DFT results

Sc2(HPO3)3 (P63/m), (11-22) facet, top layer H (out of H2O2), then O, O (out of PO), HO (out of HPO), Sc2PO, O, P (out of HPO), P (out of PO), HO2 (out of H2O2) and 2 O, from the bulk band edges; DFT-r2SCAN; surface EA 2.02 eV
KGe2VCl8 (P-1); r2SCAN+U+rVV10 shifted to the HSE06 gap; refractive index (589 nm, 31° from c) 1.96; refractive index (589 nm, 60° from c) 2.02; principal refractive index at 589 nm (29° from a) 2.13
Pt5Bi2 (C2/c); DFT-r2SCAN; formation energy -0.10 eV atom⁻¹
Ga2Al9InP6Sb6 (P1), pair in the close arrangement; DFT-HSE06 (remark: doubtful: the reference from which the result counts may be unsound); E(pair) − E(isolated defects) 0.036 eV
C13H18N2O4 (Cc); r2SCAN+rVV10 shifted to the HSE06 gap; zero-frequency electronic refractive index 1.72; ε_inf 2.96; 589 nm refractive index 1.77; birefringence in the long-wavelength limit 0.336; double refraction for 589 nm light 0.380; Abbe no. 21
Ag2CuAsS4 (I-4), positive charge carriers (holes); HSE06 + spin-orbit coupling; maximum power factor per unit relaxation time (PF/τ) at 300 K 21 ×10¹⁰ W/(m K² s); maximum power factor per unit relaxation time (PF/τ) at 600 K 52 ×10¹⁰ W/(m K² s); maximum power factor per unit relaxation time (PF/τ) at 900 K 70 ×10¹⁰ W/(m K² s)
TiIr4Ga3 (Pmma); DFT-r2SCAN; absorptive part of the interband relative permittivity at 3 eV 18; absorptive part of the interband relative permittivity at 5 eV 11
La2CuFeO6 (C2/m); r2SCAN+U shifted to the HSE06 gap; theoretical optical absorption onset relative to Eg 0.59 eV; lowest photon energy with direct absorption coefficient α_dir ≥ 10 μm⁻¹ 1.97 eV; α at 589 nm (direct transitions only) 57 per μm; theoretical maximum power conversion efficiency of a 0.5 μm thick solar cell from direct absorption 15.7 %
TlEuPS4 (Pnma); r2SCAN+rVV10; electron effective mass along the a axis 0.56 m0; electron effective mass me* along the c direction 0.59 m0; b-axis electron effective mass 0.86 m0
Sc3IrSi3 (Pnma), (312) surface; DFT-r2SCAN; work function φ 4.02 eV
Ba2MnS3 (Cmcm); r2SCAN+rVV10; distance between the nearest manganese and sulfur atoms 2.36 Å; distance between the nearest barium and sulfur atoms 3.11 Å
Y6InGa2 (Immm); DFT-r2SCAN; formation energy -0.54 eV atom⁻¹